Task: estimate the DFT (r2SCAN) result for Sc₂Ti₂Sn₂N (I4/mmm).
Answer: E_f -1.0 eV atom⁻¹

Task: estimate the WC result for YHfB₄ (P6/mmm) (superlattice, 1/1 stacking).
Answer: E_f -0.9 eV atom⁻¹